DFT results

Sr3ScRhO6 [R-3c], at 600 K | r²SCAN | lattice thermal conductivity along the a axis 2.7 W/m·K | κ<sub>L</sub>,b 2.7 W/m·K | lattice thermal conductivity along the c axis 5.1 W/m·K
Sc3AlO6 [R-3], holes | HSE06+SOC | thermopower at room temperature for a doping level of 1e+18 cm⁻³ 744 uV/K | thermopower at room temperature for a doping level of 1e+19 cm⁻³ 545 uV/K | thermopower at room temperature for a doping level of 1e+20 cm⁻³ 348 uV/K | thermopower at room temperature for a doping level of 1e+21 cm⁻³ 161 uV/K
Cs<sub>2</sub>SnCl<sub>3</sub>Br [I4mm] | PBEsol | Debye characteristic temperature from elastic data 139.0 K
Ca<sub>2</sub>IrGa<sub>2</sub> [C2/c] | r²SCAN | formation energy from the elements -0.61 eV atom⁻¹
ScTiCoRu [P4mm] | r²SCAN | unscreened free-carrier plasma energy ħω_p 3.48 eV | lowest principal unscreened plasma frequency 3.16 eV | energy of the lowest-lying plasmon 12.90 eV | solar absorptance α<sub>s</sub> (opaque) 46 % | VLT (10 nm film) 18 % | spectral width of the indefinite-permittivity range 0.00 eV
Na<sub>2</sub>PbCuF<sub>6</sub> [P2<sub>1</sub>/c] | r2SCAN+U | average Bader volume per Na atom 8.4 Å3 | average Bader volume per Pb atom 21.6 Å3 | average Bader volume per Cu atom 9.4 Å3 | average Bader volume per F atom 15.3 Å3
KRu<sub>2</sub>O<sub>6</sub> [P-31m] | HSE06 | calculated bandgap energy 0.36 eV
La<sub>2</sub>RhSi<sub>2</sub> [C2/m] | r²SCAN | elastic tensor component C<sub>46</sub> -4.0 GPa
PbSnSSe [R3m], at 1 GPa | r2SCAN+SOC | cell volume per atom 26.5 Å3/atom
Ba<sub>4</sub>Ti<sub>3</sub>O<sub>10</sub> [I4/mmm] | r²SCAN | percent expansion of the a axis for 1% volume expansion 0.29 | percent change in lattice parameter c per 1% change in volume 0.41
Sn<sub>5</sub>Te<sub>7</sub> [P-3m1] | r2SCAN+rVV10 (remark: metallic, and in good metals electrons carry most of the heat) | longitudinal sound velocity 2.58 km/s | minimal lattice thermal conductivity (k<sub>min</sub>) 0.26 W/m·K
L12 CrPt<sub>3</sub> | PBEsol | Drude plasma frequency for carriers of each spin separately 2.8 eV | density of states at the Fermi level per spin 0.66 per eV per atom | electron–phonon coupling constant λ for each spin channel 0.37 | transport e-ph coupling strength for each spin direction 0.41
La<sub>4</sub>N<sub>2</sub>Te<sub>2</sub>Se [C2/m] | r2SCAN+SOC | valence-band spin splitting 0.00 meV | spin-splitting parameter α of the valence band 0.00 eV Å | spin splitting of the conduction band 0.00 meV | conduction band spin splitting parameter α<sub>c</sub> 0.00 eV Å
SnSb<sub>2</sub>Te<sub>4</sub> [R-3m], mobile electrons | r2SCAN+SOC (remark: The undoped crystal's own electrons and holes change the coefficient by 10 μV/K or more up to 10¹⁸ per cm³ at 300 K, up to 10¹⁹ at 600 K and up to 10²⁰ at 900 K, and the second set's often at heavier doping and lower temperature too. Those values, of which some even have their sign reversed, hang on the gap, and on giving electrons and holes the same relaxation time. r2SCAN usually makes a gap too narrow. HSE06 gives these bands a gap of 0.12 eV) | maximum power factor per unit relaxation time (PF/τ) for Seebeck magnitudes ≥ 100 μV/K at room temperature 3.8 ×10¹⁰ W/(m K² s)
TiCuGa [Cmcm] | r²SCAN | formation energy from the elements -0.34 eV atom⁻¹
VCo3In2 [P4/mmm] | r²SCAN | electronic density of states at the Fermi level N(E<sub>F</sub>) 0.56 per eV per atom
La<sub>2</sub>Ni<sub>4</sub>ZnGe<sub>3</sub> [P4mm] | r²SCAN | formation energy from the elements -0.59 eV atom⁻¹
HoPt [Pnma] | r²SCAN | electron–phonon mass-enhancement parameter λ 0.28 | percentage of the electron-phonon coupling constant λ from the three lowest branches 27 % | superconducting transition temperature neglecting 4f magnetic moments 0.00 K | SC transition temperature including gap anisotropy in the absence of 4f moments 0.00 K | electronic heat capacity coefficient renormalised by electron-phonon coupling 3.1 mJ/(K² mol of formula units) | density of states at the Fermi level for both spins 0.52 per eV per atom
BaScPd<sub>2</sub>Ga<sub>2</sub> [P-3m1], (10-11) surface plane, Pd-terminated, with BaGa<sub>2</sub> beneath | r²SCAN | work function 3.27 eV
PdAuAgCu [P4mm] | HSE06 | K<sub>0</sub> 130 GPa
ZrRhP [P2<sub>1</sub>/m] | r²SCAN | electronic density of states at the Fermi level N(E<sub>F</sub>) 0.28 per eV per atom
AmZnPO [R-3m] | r²SCAN | calculated band gap in the semiconducting spin channel 1.72 eV
LaAuO<sub>3</sub> [Pbcm], at 600 K | r²SCAN | lattice thermal conductivity along the a axis 3.1 W/m·K | κ<sub>L</sub>,b 3.4 W/m·K | lattice thermal conductivity along the c axis 5.7 W/m·K
MgLa<sub>2</sub>SiSe<sub>6</sub> [R-3] | PBEsol | lowest q = 0 optical phonon frequency ν<sub>opt</sub> (minus sign if imaginary) 51.08 cm⁻¹
Cu<sub>2</sub>InS<sub>3</sub> [Cc] | r²SCAN | elastic tensor component C<sub>11</sub> 121 GPa | elastic tensor component C<sub>12</sub> 59.6 GPa | elastic tensor component C<sub>13</sub> 53.9 GPa | elastic tensor component C<sub>22</sub> 120 GPa | elastic tensor component C<sub>23</sub> 55.6 GPa | elastic tensor component C<sub>33</sub> 126 GPa
AgAu<sub>3</sub>Sn<sub>4</sub>Sb<sub>4</sub> [P-43m] | HISS | transverse acoustic velocity v<sub>T</sub> in polycrystalline form 0.632 km/s | Debye characteristic temperature from elastic data 72.57 K
MgScInS4 [Imma] | r²SCAN | average self-force constant of Mg 83 N/m | average self-force constant of Sc 134 N/m | average self-force constant of In 151 N/m | average self-force constant of S 121 N/m
Sillén-type BaBiO<sub>2</sub>Br [Cmcm] | r²SCAN | average Bader volume per Ba atom 25.5 Å3 | average Bader volume per Bi atom 22.8 Å3 | average Bader volume per O atom 15.2 Å3 | average Bader volume per Br atom 38.2 Å3
rhombohedral NaInSe<sub>2</sub>(10-14) on top of defect chalcopyrite ZnIn<sub>2</sub>Se<sub>4</sub>(001), coincidence cell 2 | r2SCAN+rVV10 | interfacial work of separation 0.689 J m-2 | shortest distance across the interface 2.69 angstrom | interface dipole potential -0.643 eV
MnGa<sub>2</sub>I<sub>4</sub>Br<sub>4</sub> [C2/m] | r2SCAN+U+rVV10 | E_above_hull 13 meV atom⁻¹ | density 4.33 g/cm3 | formation enthalpy with spin-orbit coupling -0.807 eV atom⁻¹
YbCo2Ge2 [I4/mmm] | r²SCAN | Co–Ge nearest-neighbor distance 2.31 angstrom | Yb–Ge nearest-neighbor distance 3.06 angstrom
C<sub>8</sub>H<sub>8</sub>AgF<sub>3</sub>N<sub>4</sub>O<sub>3</sub>S [P-1] | r2SCAN+rVV10 | bulk modulus divided by modulus of rigidity 2.33 | longitudinal sound velocity 3.39 km/s | transverse speed of sound 1.77 km/s | average speed of sound 1.98 km/s | characteristic Debye temperature Θ 272 K | minimal lattice thermal conductivity (k<sub>min</sub>) 0.82 W/m·K